[r2SCAN+rVV10] tetragonal SnZnTl2Se4 [I-42m, No. 121]: electron mass (in the ab plane) = 0.44 m_e, electron mass (along c) = 0.40 m_e
[DFT (r2SCAN)] orthorhombic Mg3V2O8 (magnesium orthovanadate) [Cmce, No. 64]: electron mass (along c) = 4.5 m_e, electron mass (along a) = 8.5 m_e, electron mass (along b) = 18 m_e
[r2SCAN+rVV10] monoclinic C7H16N8O4S2 [C2, No. 5]: electron mass (along b) = 4.5 m_e
[r2SCAN+rVV10] monoclinic Cs6ICl5 [C2/m, No. 12]: electron mass (at 3° from the normal to the ab plane) = 0.42 m_e, electron mass (across that direction) = 0.41 m_e